- hexagonal InLa2 (space group P6_3/mmc): MACE-MPA-0 (machine-learned potential) cell volume V 194.8 Å³, number of atoms in the cell 6